Computed values

Within r²SCAN, rhombohedral Fe<sub>6</sub>Si in R-3m is found to have a magnetization M of 2.00 μB per atom.

Within r²SCAN, BaSr3Au2 in C2/m is found to have a magnetization M of 0.03 μB per atom.

As measured, IrBaO3 (9R, C2/m) has a saturation moment per atom of 0.006 μB (single crystal, weak ferromagnetism, approximate, below Tc). Within r²SCAN, orthorhombic IrBaO<sub>3</sub> in Cmcm is found to have a magnetization M of 0.00 μB per atom.

Within r²SCAN, Ca2Bi2Mg2O9 in P-3c1 is found to have a magnetization M of 0.00 μB per atom.

Within r²SCAN, trigonal Ta<sub>3</sub>Sc<sub>2</sub>KO<sub>2</sub>N<sub>3</sub> in P3m1 is found to have a magnetization M of 0.00 μB per atom.

Within r²SCAN, Ti8VSb2 in Immm is found to have a magnetization M of 0.00 μB per atom.

orthorhombic RhNi<sub>2</sub>Sc<sub>6</sub> in Immm was studied in r²SCAN, where its magnetization M equals 0.00 μB per atom.